{"compound": "Mg2Cd4AlGa", "space_group": "No. 38", "system": "1 + 1 superlattice", "method": "PBEsol", "remark": "doubtful: differences from other cells or methods may come from unequal k-meshes, smearings or other settings", "mean distance to the nearest neighbour [Å]": 2.890, "lattice constant a [Å]": 9.056, "lattice constant b [Å]": 3.227, "lattice constant c [Å]": 10.98, "mean distance from Ga to its 11 nearest neighbours [Å]": 2.965, "mean distance from Al to its 11 nearest neighbours [Å]": 2.968}
{"compound": "Ti3Sn2S5Se5", "space_group": "P3m1", "system": "on the lattice of Hf3Sn2S5Se5", "method": "r2SCAN+D3(BJ)", "mean distance to the nearest neighbour [Å]": 2.568, "mean distance from the Ti site to its 6 nearest neighbours [Å]": 2.543}
{"compound": "SrHfN2", "space_group": "No. 129", "system": "on the lattice of SrTiN2", "method": "r2SCAN", "mean distance to the nearest neighbour [Å]": 2.074, "mean distance from the Hf site to its 5 nearest neighbours [Å]": 2.049}
{"compound": "CH3Cl3Sn", "space_group": "No. 62", "system": "+3.6% shear strain between [001] and [010]", "method": "r2SCAN+D3(BJ)", "mean distance to the nearest neighbour [Å]": 1.685, "shortest distance from Sn to its first shell of neighbours [Å]": 2.116, "longest distance from Sn to its first shell of neighbours [Å]": 2.660}
{"compound": "CsLiSeO4", "space_group": "No. 216", "system": "(110)-oriented surface, 14.4 Å film", "method": "HSE06", "mean distance to the nearest neighbour [Å]": 1.879, "distance between the film's outermost nuclei [Å]": 13.32, "shortest distance between two atoms [Å]": 1.615}
{"compound": "Ta3FePt", "space_group": "No. 67", "system": "on the lattice of Ta3FeNi", "method": "r2SCAN", "mean distance to the nearest neighbour [Å]": 2.602, "mean distance from the Pt site to its 9 nearest neighbours [Å]": 2.714}
{"compound": "BiSeBr (bismuth selenobromide)", "space_group": "No. 11", "system": "on the lattice of BiSeI", "method": "HSE06+D3", "mean distance to the nearest neighbour [Å]": 2.865, "mean distance from the Br site to its 3 nearest neighbours [Å]": 3.120}
{"compound": "C28H16N2", "space_group": "No. 15", "system": "+1.2% shear strain between [010] and [001]", "method": "r2SCAN+D3(BJ)", "mean distance to the nearest neighbour [Å]": 1.162, "shortest distance from C to its first shell of neighbours [Å]": 1.080, "longest distance from C to its first shell of neighbours [Å]": 1.431}
{"compound": "Fe3CoPt4", "space_group": "No. 123", "system": "(110)-oriented surface, 3.8 Å film", "method": "r2SCAN", "mean distance to the nearest neighbour [Å]": 2.603, "distance between the film's outermost nuclei [Å]": 1.965, "shortest distance between two atoms [Å]": 2.543}
{"compound": "InAl4Sb5", "space_group": "I-4m2", "system": "(100) surface, 8.8 Å film", "method": "HSE06", "mean distance to the nearest neighbour [Å]": 2.673, "distance between the film's outermost nuclei [Å]": 7.314, "shortest distance between two atoms [Å]": 2.640}
{"compound": "La3Ni2N6", "space_group": "No. 139", "system": "on the lattice of La3Ni2O6", "method": "r2SCAN", "mean distance to the nearest neighbour [Å]": 2.180, "mean distance from the N site to its first shell of neighbours [Å]": 2.187}
{"compound": "La2AlSi", "space_group": "No. 11", "system": "(100)-oriented surface, 11.7 Å film", "method": "r2SCAN", "mean distance to the nearest neighbour [Å]": 2.879, "distance between the film's outermost nuclei [Å]": 9.765, "shortest distance between two atoms [Å]": 2.579}
{"compound": "SnPb3STeSe2", "space_group": "Pmm2", "system": "+2% uniaxial strain along [100], other dimensions held", "method": "r2SCAN", "mean distance to the nearest neighbour [Å]": 2.921, "shortest distance from Se to its first shell of neighbours [Å]": 2.987, "longest distance from Se to its first shell of neighbours [Å]": 3.342}
{"compound": "Ba2MgBi2", "space_group": "No. 36", "system": "(110)-oriented surface, 19.2 Å film", "method": "HSE06", "mean distance to the nearest neighbour [Å]": 3.137, "distance between the film's outermost nuclei [Å]": 18.85, "shortest distance between two atoms [Å]": 2.869}
{"compound": "Pd5Li", "space_group": "No. 65", "system": "on the lattice of Pd5Cu", "method": "r2SCAN", "mean distance to the nearest neighbour [Å]": 2.708, "mean distance from the Li site to its 12 nearest neighbours [Å]": 2.718}
{"compound": "beta-InSe", "space_group": "P63/mmc", "system": "+2% uniaxial strain along [1-100], other dimensions held", "method": "HSE06+D3", "mean distance to the nearest neighbour [Å]": 2.647, "shortest distance from In to its first shell of neighbours [Å]": 2.647, "longest distance from In to its first shell of neighbours [Å]": 2.793}
{"compound": "PtCd2", "space_group": "No. 63", "system": "on the lattice of PtAg2", "method": "r2SCAN", "mean distance to the nearest neighbour [Å]": 2.786, "mean distance from the Cd site to its 12 nearest neighbours [Å]": 2.865}
{"compound": "Y3GaO6", "space_group": "No. 36", "system": "+2% biaxial strain in the (001) plane, other dimensions held", "method": "HSE06", "mean distance to the nearest neighbour [Å]": 2.043, "shortest distance from Y to its first shell of neighbours [Å]": 2.210, "longest distance from Y to its first shell of neighbours [Å]": 2.654}
{"compound": "RhSn", "space_group": "No. 62", "system": "+2.4% biaxial strain in the (100) plane, other dimensions held", "method": "r2SCAN", "mean distance to the nearest neighbour [Å]": 2.698, "shortest distance from Rh to its first shell of neighbours [Å]": 2.698, "longest distance from Rh to its first shell of neighbours [Å]": 2.931}
{"compound": "WSe2", "space_group": "R3m", "system": "on the lattice of WS2", "method": "rev-vdW-DF2", "mean distance to the nearest neighbour [Å]": 2.508, "mean distance from the Se site to its 3 nearest neighbours [Å]": 2.509}
{"compound": "AlInS2", "space_group": "No. 160", "system": "on the lattice of ScInS2", "method": "HSE06", "mean distance to the nearest neighbour [Å]": 2.611, "mean distance from the Al site to its 6 nearest neighbours [Å]": 2.507}
{"compound": "AuPF6", "space_group": "No. 225", "system": "on the lattice of AuAsF6", "method": "r2SCAN", "mean distance to the nearest neighbour [Å]": 1.744, "mean distance from the P site to its 6 nearest neighbours [Å]": 1.624}
{"compound": "Y2PdAg", "space_group": "No. 123", "system": "(110)-oriented surface, 14.9 Å film", "method": "r2SCAN", "mean distance to the nearest neighbour [Å]": 2.946, "distance between the film's outermost nuclei [Å]": 12.59, "shortest distance between two atoms [Å]": 2.830}
{"compound": "Fr2CsK3Cl6", "space_group": "No. 12", "system": "on the lattice of Fr2CsK3Br6", "method": "r2SCAN", "mean distance to the nearest neighbour [Å]": 3.431, "mean distance from the Cl site to its 6 nearest neighbours [Å]": 3.509}
{"compound": "Co3NiSiGe", "space_group": "No. 31", "system": "(100)-oriented surface, 5.5 Å film", "method": "PBEsol", "mean distance to the nearest neighbour [Å]": 2.311, "distance between the film's outermost nuclei [Å]": 4.092, "shortest distance between two atoms [Å]": 2.257}
{"compound": "Pd3Au2In2", "space_group": "No. 12", "system": "on the lattice of Pd3Cu2In2", "method": "PBEsol", "mean distance to the nearest neighbour [Å]": 2.664, "mean distance from the Au site to its 12 nearest neighbours [Å]": 2.782}
{"compound": "In2GaAlO6", "space_group": "No. 187", "system": "+2.4% biaxial strain in the (0001) plane, other dimensions held", "method": "r2SCAN", "mean distance to the nearest neighbour [Å]": 1.988, "shortest distance from In to its first shell of neighbours [Å]": 2.217, "longest distance from In to its first shell of neighbours [Å]": 2.218}
{"compound": "SrPd4Bi2", "system": "(001) film, about 11 Å thick (on the ordered crystal's own axes), with Sb for the outermost Bi", "method": "PBEsol", "mean distance to the nearest neighbour [Å]": 2.764, "height between the outermost atoms [Å]": 9.113, "distance from a replaced site to the nearest atom of the rest of the film [Å]": 2.664}
{"compound": "CaCd", "space_group": "No. 62", "system": "on the lattice of CaZn", "method": "r2SCAN", "mean distance to the nearest neighbour [Å]": 2.989, "mean distance from the Cd site to its 2 nearest neighbours [Å]": 2.857}
{"compound": "CdO", "system": "(10-10) film, about 13 Å thick, with Se for the outermost O", "method": "PBEsol", "mean distance to the nearest neighbour [Å]": 2.212, "height between the outermost atoms [Å]": 12.18, "distance from a replaced site to the nearest atom of the rest of the film [Å]": 2.554}
{"compound": "MgCdGe2P4", "space_group": "No. 82", "system": "on the lattice of MgCdSi2P4", "method": "r2SCAN", "mean distance to the nearest neighbour [Å]": 2.345, "mean distance from the Ge site to its 4 nearest neighbours [Å]": 2.293}
{"compound": "MgHgO2", "space_group": "No. 166", "system": "at 16 GPa", "method": "HSE06", "remark": "doubtful: two programs disagree under PBEsol", "mean distance to the nearest neighbour [Å]": 1.970}